Formula  Space group  Theory  Result
KLiPuCl6  P-31c  r2SCAN+rVV10  formation energy relative to the convex hull 14 meV per atom; cohesive energy Ec 3.76 eV/atom; mass per unit volume 3.25 g/cm3; energy of formation including the spin-orbit interaction -2.199 eV/atom
CoAs2O6  P-31m  r2SCAN+U  total magnetic moment per atom 0.00 μ_B/atom
Ba2CaSe3  Fddd  r2SCAN+rVV10 shifted to the HSE06 gap  real part of the refractive index for E ∥ a at 589 nm 2.36; refractive index along the b axis at 589 nm 2.35; c-axis refractive index at 589 nm 2.35
MnCu3Au3  P63/m  r²SCAN  minimum Cu–Au interatomic distance 2.61 Å; minimum Mn–Au interatomic distance 2.65 Å